DFT results

derived from HSE06, and from the study of doping limits (r²SCAN+rVV10, against HSE06's band edges) run on orthorhombic InLaS3SeSr (Pmc21) finished: energy span from the hole-doping limit to the electron-doping limit = 0.76 eV
derived from HSE06, and from the study of doping limits (r²SCAN, against HSE06's band edges) run on monoclinic B2Cu2S3Se (C2) finished: energy span from the hole-doping limit to the electron-doping limit = 1.58 eV